When NbAlO4 [Pnc2] is calculated with HISS (remark: doubtful), the hole mass (harmonic mean over directions) is 2.021 m_e.

We ran HSE06 on UBi2Cs3Te6 [C2/m] and found that its computed least direct gap is 1.50 eV.